Calculated properties

Within GGA-PBEsol, SnPd2Au (space group I-4m2) (remark: without LO-TO splitting) is found to have a highest optical phonon frequency at Γ of 170 cm⁻¹.

Al2Au2Co (space group I4/mmm) was studied in v2-sregTM, where its total magnetic moment per atom equals 0.4 μB/atom.